Calculated properties

r²SCAN run on Be1 O4 S1 [I-4] finished: dimensionless Fröhlich coupling strength for electrons = 1.63, electron polaron binding energy = 195 meV, electron-polaron mass m_pol = 0.81 m₀, averaged LO-phonon energy ELO = 117 meV
r2SCAN+rVV10 and r2SCAN run on Cu1 In1 Se4 Sn1 [I-4] finished: dimensionless Fröhlich coupling strength for electrons = 0.204, electron polaron binding energy = 4.7 meV, electron-polaron mass m_pol = 0.11 m₀, hole–LO-phonon Fröhlich coupling αh = 0.467, stabilisation energy of the hole polaron = 11 meV
r²SCAN run on Cd1 Mg14 O16 Zn1 [Pmmm] finished: dimensionless Fröhlich coupling strength for electrons = 1.74, electron polaron binding energy = 145 meV, electron-polaron mass m_pol = 0.50 m₀, averaged LO-phonon energy ELO = 81 meV
r²SCAN run on H6 Na2 Pt1 [Fm-3m] finished: dimensionless Fröhlich coupling strength for electrons = 2.35, electron polaron binding energy = 86 meV, electron-polaron mass m_pol = 0.67 m₀, hole–LO-phonon Fröhlich coupling αh = 4.14, stabilisation energy of the hole polaron = 156 meV, averaged LO-phonon energy ELO = 36 meV
r2SCAN+rVV10 and r2SCAN run on Ba2 Mg2 P3 [C2/m] finished: dimensionless Fröhlich coupling strength for electrons = 1.16, electron polaron binding energy = 36 meV, electron-polaron mass m_pol = 0.79 m₀, hole–LO-phonon Fröhlich coupling αh = 1.32, stabilisation energy of the hole polaron = 41 meV, polaron-renormalized hole effective mass = 1.0 m₀
r2SCAN+rVV10 and r2SCAN run on Sn4Se3S [Pm] finished: dimensionless Fröhlich coupling strength for electrons = 0.472, electron polaron binding energy = 11 meV, electron-polaron mass m_pol = 0.30 m₀, hole–LO-phonon Fröhlich coupling αh = 0.565, stabilisation energy of the hole polaron = 14 meV, polaron-renormalized hole effective mass = 0.41 m₀
r²SCAN run on monoclinic Sr2SiO4 finished: dimensionless Fröhlich coupling strength for electrons = 2.74, electron polaron binding energy = 146 meV, electron-polaron mass m_pol = 0.78 m₀, averaged LO-phonon energy ELO = 51 meV
r²SCAN run on TmNbO4 [C2/c] finished: dimensionless Fröhlich coupling strength for electrons = 3.75, electron polaron binding energy = 270 meV, hole–LO-phonon Fröhlich coupling αh = 3.91, stabilisation energy of the hole polaron = 283 meV, averaged LO-phonon energy ELO = 68 meV
r²SCAN run on Mo1 O8 Ti1 Y2 [I-4] finished: dimensionless Fröhlich coupling strength for electrons = 5.03, electron polaron binding energy = 362 meV, hole–LO-phonon Fröhlich coupling αh = 4.65, stabilisation energy of the hole polaron = 331 meV, averaged LO-phonon energy ELO = 66 meV
r2SCAN+rVV10 and r2SCAN run on C5H8LiNO4 [P1] finished: dimensionless Fröhlich coupling strength for electrons = 7.19, hole–LO-phonon Fröhlich coupling αh = 6.67, averaged LO-phonon energy ELO = 55 meV
r²SCAN run on SrLa4Al4TiO15 [Cmmm] finished: dimensionless Fröhlich coupling strength for electrons = 6.41, averaged LO-phonon energy ELO = 71 meV
r2SCAN+rVV10 and r2SCAN run on ZnSnSbP [Cc] finished: dimensionless Fröhlich coupling strength for electrons = 0.044, electron polaron binding energy = 1.4 meV, electron-polaron mass m_pol = 0.054 m₀, hole–LO-phonon Fröhlich coupling αh = 0.100, stabilisation energy of the hole polaron = 3.2 meV, averaged LO-phonon energy ELO = 32 meV
r²SCAN run on Cd1 Cl2 Cs2 O6 V2 [Cm] finished: dimensionless Fröhlich coupling strength for electrons = 15.3, hole–LO-phonon Fröhlich coupling αh = 5.57, averaged LO-phonon energy ELO = 28 meV
r²SCAN run on BaInAlF6 [P3m1] finished: dimensionless Fröhlich coupling strength for electrons = 6.43, hole–LO-phonon Fröhlich coupling αh = 9.49, averaged LO-phonon energy ELO = 36 meV
r2SCAN+rVV10 and r2SCAN run on B1 SrS finished: dimensionless Fröhlich coupling strength for electrons = 1.75, electron polaron binding energy = 65 meV, electron-polaron mass m_pol = 0.60 m₀, hole–LO-phonon Fröhlich coupling αh = 2.35, stabilisation energy of the hole polaron = 88 meV, polaron-renormalized hole effective mass = 1.5 m₀
r2SCAN+rVV10 and r2SCAN run on ordered Mg0.2Cd0.8Se [R3m] finished: dimensionless Fröhlich coupling strength for electrons = 0.447, electron polaron binding energy = 12 meV, electron-polaron mass m_pol = 0.13 m₀, hole–LO-phonon Fröhlich coupling αh = 1.22, stabilisation energy of the hole polaron = 34 meV, polaron-renormalized hole effective mass = 1.3 m₀
r²SCAN run on F1 K1 O4 S1 Sn1 [P-1] finished: dimensionless Fröhlich coupling strength for electrons = 6.25, hole–LO-phonon Fröhlich coupling αh = 6.54, averaged LO-phonon energy ELO = 38 meV
r²SCAN run on Rh1 Sb1 Te1 [P2_13] finished: dimensionless Fröhlich coupling strength for electrons = 0.312, electron polaron binding energy = 7.9 meV, hole–LO-phonon Fröhlich coupling αh = 0.121, stabilisation energy of the hole polaron = 3.1 meV
r²SCAN run on BaCl2·H2O [Pnma] finished: dimensionless Fröhlich coupling strength for electrons = 3.55, electron polaron binding energy = 113 meV, electron-polaron mass m_pol = 0.97 m₀, hole–LO-phonon Fröhlich coupling αh = 7.22, averaged LO-phonon energy ELO = 30 meV
r²SCAN run on Na2Cd(PO4)F [Pnma] finished: dimensionless Fröhlich coupling strength for electrons = 2.69, electron polaron binding energy = 153 meV, electron-polaron mass m_pol = 0.83 m₀, hole–LO-phonon Fröhlich coupling αh = 6.93, averaged LO-phonon energy ELO = 55 meV
r²SCAN run on Ca1 O8 Sn1 V2 [C2/m] finished: dimensionless Fröhlich coupling strength for electrons = 4.36, electron polaron binding energy = 298 meV, hole–LO-phonon Fröhlich coupling αh = 3.77, stabilisation energy of the hole polaron = 256 meV, polaron-renormalized hole effective mass = 6.2 m₀, averaged LO-phonon energy ELO = 65 meV
r²SCAN run on Mg1 O10 P2 Ti2 [P2_1/c] finished: dimensionless Fröhlich coupling strength for electrons = 5.38, hole–LO-phonon Fröhlich coupling αh = 4.62, stabilisation energy of the hole polaron = 452 meV, averaged LO-phonon energy ELO = 91 meV
r2SCAN+rVV10 and r2SCAN run on beta-GeS2 finished: dimensionless Fröhlich coupling strength for electrons = 1.14, electron polaron binding energy = 40 meV, averaged LO-phonon energy ELO = 35 meV
r²SCAN run on YInTeO6 [P-31c] finished: dimensionless Fröhlich coupling strength for electrons = 1.83, electron polaron binding energy = 121 meV, electron-polaron mass m_pol = 0.59 m₀, averaged LO-phonon energy ELO = 65 meV
r²SCAN run on O8 Sn1 Ti3 [P2] finished: dimensionless Fröhlich coupling strength for electrons = 2.55, electron polaron binding energy = 228 meV, electron-polaron mass m_pol = 3.1 m₀, hole–LO-phonon Fröhlich coupling αh = 3.30, stabilisation energy of the hole polaron = 298 meV
r²SCAN run on gallogermanate iodide sodalite (Na4Ga3Ge3O12I) finished: dimensionless Fröhlich coupling strength for electrons = 2.67, electron polaron binding energy = 121 meV, electron-polaron mass m_pol = 0.73 m₀, averaged LO-phonon energy ELO = 44 meV